Calculated properties

We ran AM05 on Al$_{3}$GaN$_{4}$ (I-42m, No. 121) (biaxially strained by -4.5% in the (100) plane, cell otherwise fixed) (remark: doubtful) and found that its hole effective mass m$_{h}$* harmonically averaged over directions is 0.648 m₀.
We ran LDA on K2CaF4 (I4/mmm) (remark: doubtful) and found that its hole effective mass m$_{h}$* harmonically averaged over directions is 3.402 m₀.
When CuAu-type GaInP$_{2}$ (+2% (001) biaxial strain) is calculated with AM05, the hole effective mass m$_{h}$* harmonically averaged over directions is 0.169 m₀, the strain-induced change in total energy is 5.859 meV atom⁻¹ and the average in-plane stress (σ$_{xx}$ + σ$_{yy}$)/2 (tensile > 0) is 2.068 GPa.
When 3C-SiC (F-43m, No. 216) (under an applied pressure of 9 GPa) is calculated with GFN1-xTB (tight binding), the hole effective mass m$_{h}$* harmonically averaged over directions is 0.730 m₀. Measurements on SiC (3C, F-43m) at ambient pressure find a hole mass of 0.45 m_e.
We ran WC on Al2PAs (P-4m2) (-1% biaxial strain in the (001) plane) and found that its hole effective mass m$_{h}$* harmonically averaged over directions is 0.284 m₀.
We ran PBE+D3(BJ) on CuBr (P6$_{3}$mc, No. 186) (with the lattice vectors of CuCl) and found that its hole effective mass m$_{h}$* harmonically averaged over directions is 0.448 m₀. In experiments on unstrained CuBr (F-43m), the hole mass is 1.4 m_e.
When T2-Al$_{2}$MgC$_{2}$ (P-3m1, No. 164) (under uniaxial strain of +2% in the [11-20] direction) is calculated with PBEsol (remark: doubtful), the hole effective mass m$_{h}$* harmonically averaged over directions is 0.607 m₀.
We ran PBEsol+D3 on B1 SrO (biaxially strained by +1% in the (111) plane, cell otherwise fixed) and found that its hole effective mass m$_{h}$* harmonically averaged over directions is 0.800 m₀, its strain-induced change in total energy is 2.419 meV atom⁻¹ and its average in-plane stress (σ$_{xx}$ + σ$_{yy}$)/2 (tensile > 0) is 2.289 GPa.